Task: estimate the HSE06 result for RbAuTiO3 in Imma.
Answer: net moment 0.00 μB/formula unit